Computed values

Ba2ZnSn (space group P21/m, No. 11) was studied in DFT (r2SCAN), where its energy above hull (E_hull) equals 86 meV per atom, its energy of cohesion equals 2.74 eV atom⁻¹, its D(E_F) equals 0.16 per eV per atom, its unrenormalized Sommerfeld coefficient γ_0 equals 1.48 mJ/(mol K²), its density equals 4.97 g/cm³ and its formation energy with SOC equals -0.541 eV atom⁻¹.
Within DFT (r2SCAN), MgRh2Ge (space group P4/mmm, No. 123) is found to have an energy above hull (E_hull) of 21 meV per atom, an energy of cohesion of 4.74 eV atom⁻¹, a D(E_F) of 0.41 per eV per atom, an unrenormalized Sommerfeld coefficient γ_0 of 3.84 mJ/(mol K²) and a density of 9.03 g/cm³.
In experiments on NaPO3 (phase not stated), the heat capacity is 92.5 J/(mol K) (290 to 317 K, heat-treated sample, mean over the temperature range). Within DFT (r2SCAN), NaPO3 (space group P-1, No. 2) is found to have a C_V at 50 K of 14.5 J/(mol K), a C_V at 100 K of 38.0 J/(mol K), a C_V at 200 K of 67.0 J/(mol K), a C_V at 298 K of 83.5 J/(mol K), a C_V at 600 K of 108.0 J/(mol K) and a C_V at 1000 K of 117.5 J/(mol K).
D023 Pd3In was studied in DFT (r2SCAN), where its vibrational contribution to the entropy at 50 K equals 18.0 J/(mol K), its vibrational contribution to the entropy at 100 K equals 57.6 J/(mol K), its vibrational contribution to the entropy at 200 K equals 116.8 J/(mol K), its vibrational contribution to the entropy at 298 K equals 154.4 J/(mol K), its vibrational contribution to the entropy at 600 K equals 222.8 J/(mol K) and its vibrational contribution to the entropy at 1000 K equals 273.6 J/(mol K).
AgMg5S6 (space group C2/m, No. 12) was studied in DFT (r2SCAN), where its energy above hull (E_hull) equals 71 meV per atom, its energy of cohesion equals 3.77 eV atom⁻¹, its D(E_F) equals 0.36 per eV per atom, its unrenormalized Sommerfeld coefficient γ_0 equals 10.2 mJ/(mol K²) and its density equals 3.26 g/cm³.
Within r2SCAN, harmonic, at constant volume, TiVB3 (space group Cmcm, No. 63) is found to have a harmonic heat capacity C_V at 298 K (r2SCAN) of 76.0 J/(mol K).
Li2Nd2Ge3 (space group Cmcm) was studied in DFT (r2SCAN), where its energy above hull (E_hull) equals 0.0 meV per atom, its D(E_F) equals 0.17 per eV per atom, its unrenormalized Sommerfeld coefficient γ_0 equals 2.73 mJ/(mol K²) and its density equals 6.00 g/cm³.
Ca5PdAu4 (space group P4/mmm, No. 123) was studied in DFT (r2SCAN), where its energy above hull (E_hull) equals 38 meV per atom, its energy of cohesion equals 3.61 eV atom⁻¹, its D(E_F) equals 0.55 per eV per atom, its unrenormalized Sommerfeld coefficient γ_0 equals 12.8 mJ/(mol K²), its density equals 7.88 g/cm³ and its formation energy with SOC equals -0.790 eV atom⁻¹.
Within DFT (r2SCAN), Cr2Fe3Al3 (space group Immm, No. 71) is found to have an energy above hull (E_hull) of 142 meV per atom, an energy of cohesion of 4.04 eV atom⁻¹, a D(E_F) of 0.54 per eV per atom, an unrenormalized Sommerfeld coefficient γ_0 of 10.24 mJ/(mol K²) and a density of 5.96 g/cm³.
When Co (P63/mmc) is measured, the heat capacity is 25.6 J/(mol K) (273 to 373 K). Co (space group Fm-3m, No. 225) was studied in r2SCAN, quasi-harmonic to first order, at constant pressure, with the electrons' part, if any, where its C_p(300 K) from r2SCAN equals 23.6 J/(mol K).
La3FeO6 (space group Cmc21, No. 36) was studied in harmonic phonons in HSE06 (as a correction to r2SCAN's, with PBEsol+U's Born charges), where its lattice vibrational entropy at 298 K from HSE06 harmonic phonons equals 236 J/(mol K), its lattice heat capacity at 298 K from HSE06 harmonic phonons equals 207 J/(mol K), its upper-to-lower edge frequency ratio of the lowest phonon band gap (HSE06, 1 if no gap) equals 1.06, its highest Γ-point phonon frequency without LO-TO splitting (HSE06) equals 653 cm^-1, its frequency of the most unstable phonon mode in HSE06 (negative, or 0 if all modes are stable) equals 0 cm^-1 and its lowest ω_opt(Γ) from HSE06 (< 0 if imaginary) equals 68 cm^-1.
BaMgMoO5 (space group P-1, No. 2) was studied in PET-MAD, harmonic, at constant volume, on a structure that the potential relaxed and DFT didn't, where its lattice specific heat C_v at 298 K (harmonic phonons, ML potential) equals 153.6 J/(mol K).
Hf6Pd7Al16 (space group Fm-3m, No. 225) was studied in DFT (r2SCAN), where its energy above hull (E_hull) equals 0.0 meV per atom, its energy of cohesion equals 5.04 eV atom⁻¹, its D(E_F) equals 0.22 per eV per atom, its unrenormalized Sommerfeld coefficient γ_0 equals 15.4 mJ/(mol K²), its density equals 8.00 g/cm³ and its formation energy with SOC equals -0.749 eV atom⁻¹.
The (010) surface of VWAsP (space group Pmn21) (11.4 Å film) was studied in PBEsol+DMFT, where its γ equals 5.944 mJ/(mol K²).
Measurements on URuAl (P-62m) find a Sommerfeld coefficient of 45 mJ/(mol K²) (ZrNiAl type, low-temperature C/T, lowest T or extrapolated to 0 K). Within DFT (r2SCAN), URuAl (space group P-62m, No. 189) is found to have an energy of cohesion of 5.59 eV atom⁻¹, a D(E_F) of 1.03 per eV per atom, an unrenormalized Sommerfeld coefficient γ_0 of 7.29 mJ/(mol K²), a density of 11.01 g/cm³ and a formation energy with SOC of -0.514 eV atom⁻¹.
Experimentally, Ge3N4 (phase not stated) has a standard entropy of 167 J/(mol K) (298 K). Within r2SCAN, harmonic, β-Ge3N4 is found to have a r2SCAN ratio of the top to the bottom of the first phonon gap (1 if gapless) of 1.62, a zero-point vibrational energy (ZPVE) from the r2SCAN meta-GGA of 88.5 meV per atom and a DFT (r2SCAN) vibrational entropy at T = 298 K of 105.0 J/(mol K).
Within PBEsol+DMFT, Cr2Mn (space group Cmcm, No. 63) is found to have a γ of 13.383 mJ/(mol K²).
Within DFT (r2SCAN), CaGe4O9 (space group C2, No. 5) is found to have a C_V at 50 K of 34 J/(mol K), a C_V at 100 K of 99 J/(mol K), a C_V at 200 K of 193 J/(mol K), a C_V at 298 K of 248 J/(mol K), a C_V at 600 K of 315 J/(mol K) and a C_V at 1000 K of 336 J/(mol K).
La3Pd2Pt (space group Cmmm, No. 65) was studied in DFT (r2SCAN), where its energy above hull (E_hull) equals 92 meV per atom, its energy of cohesion equals 5.18 eV atom⁻¹, its D(E_F) equals 0.76 per eV per atom, its unrenormalized Sommerfeld coefficient γ_0 equals 10.80 mJ/(mol K²), its density equals 9.27 g/cm³ and its formation energy with SOC equals -0.890 eV atom⁻¹.
Within DFT (r2SCAN), TiNb2AlB8 (space group P6/mmm, No. 191) is found to have an energy above hull (E_hull) of 23 meV per atom, an energy of cohesion of 6.56 eV atom⁻¹, a D(E_F) of 0.21 per eV per atom, an unrenormalized Sommerfeld coefficient γ_0 of 6.0 mJ/(mol K²) and a density of 5.41 g/cm³.
Within DFT (r2SCAN), VW4Ir5 (space group P4/mmm, No. 123) is found to have an energy above hull (E_hull) of 18 meV per atom, an energy of cohesion of 7.56 eV atom⁻¹, a D(E_F) of 0.48 per eV per atom, an unrenormalized Sommerfeld coefficient γ_0 of 11.4 mJ/(mol K²), a density of 19.81 g/cm³ and a formation energy with SOC of -0.337 eV atom⁻¹.
the (010) NbPtSi surface (space group Pnma, No. 62) (thickness t = 9.5 Å) was studied in PBEsol+DMFT, where its γ equals 6.885 mJ/(mol K²).
Within r2SCAN+rVV10, Hg2OI (space group C2/c) is found to have a vibrational contribution to the entropy at 50 K of 49.2 J/(mol K), a vibrational contribution to the entropy at 100 K of 93.6 J/(mol K), a vibrational contribution to the entropy at 200 K of 148.4 J/(mol K), a vibrational contribution to the entropy at 298 K of 184.0 J/(mol K), a vibrational contribution to the entropy at 600 K of 250.8 J/(mol K) and a vibrational contribution to the entropy at 1000 K of 300.8 J/(mol K).
Within DFT (r2SCAN), Ba2Pt6AlGe (space group C2/m) is found to have an energy above hull (E_hull) of 67 meV per atom, an energy of cohesion of 5.37 eV atom⁻¹, a D(E_F) of 0.34 per eV per atom, an unrenormalized Sommerfeld coefficient γ_0 of 7.9 mJ/(mol K²), a density of 11.71 g/cm³ and a formation energy with SOC of -0.762 eV atom⁻¹.